Computed values

According to DFT-HSE06, Li on the Be site (Li_Be) in bromellite (BeO) (remark: further charges may be stable) has a transition level above valence band (+1/0) of 0.22 eV, a transition level below conduction band (+1/0) of 9.36 eV, a transition level above valence band (0/-1) of 0.84 eV and a transition level below conduction band (0/-1) of 8.74 eV. According to r2SCAN+rVV10, hexagonal BN(0001) grown on SrZn2As2(0001) has a work of separation of 0.419 J/m², a shortest distance across of 2.92 Å and an interface dipole of -0.865 eV. According to r2SCAN+U, monoclinic CoPdO4 (P21/c) has an electrons per atom (filled shells, Co 3d) of 7.0, a band centre from the Fermi level (filled shells, Co 3d) of -3.25 eV, an electrons per atom (filled shells, Pd 4d) of 7.7, a band centre from the Fermi level (filled shells, Pd 4d) of -4.54 eV, an electrons per atom (filled shells, O 2p) of 4.8 and a band centre from the Fermi level (filled shells, O 2p) of -3.80 eV. At the DFT-PBEsol level, rhombohedral ordered In0.5Al1.5NSb (R3m) shows a lowest optical phonon at the zone centre (negative if imaginary) of 21.96 cm⁻¹. According to r2SCAN with spin–orbit coupling, monoclinic SrCa5Te6 (C2/m) has a valence split off energy of 0.87 eV, a valence spin splitting of 0.00 meV, a valence spin splitting coefficient α of 0.00 eV Å, a conduction spin splitting of 0.00 meV and a conduction spin splitting coefficient α of 0.00 eV Å. According to r2SCAN+U, orthorhombic TmCrO3 (Pnma) has a largest spin moment within a sphere without 4f moments of 2.37 μB, a mean spin splitting in the top 1 eV of filled states of 0.022 eV, a mean spin splitting in the bottom 1 eV of empty states of 0.015 eV and a best other order less best altermagnet of 1.6 meV per magnetic atom. According to PET-OMat-S (machine-learned potential), CsCl-type MnPd (+2% equibiaxial strain in (110), other strain components zero) (remark: not the ground state) has an energy relative to the unstrained cell of 10.26 meV/atom and a mean in-plane stress, positive in tension of 5.218 GPa. According to MS1, monoclinic HfTaPt10 (C2/m) has a calculated band gap of 0.00 eV. According to DFT-PBEsol, hexagonal BaBr2 (P-62m) (uniaxially strained by -1.5% along [1-100]) has a static dielectric constant of 12.1. According to r2SCAN+U, a neutral vacant Co site (Va_Co) in trigonal CoAs2O6 (P-31m) (Co-rich growth conditions) has a change of net moment of 5 μB. According to DFT-HSE06, Sn substituting for Nb in a sheet of PdNb2Te6 (1 in 6) has a density of states within about 0.4 eV of the Fermi level of 0.229 states/eV per atom. At the r2SCAN+rVV10 level, orthorhombic GaSn2Sb (Pmn21) shows a calculated band gap of 0.00 eV.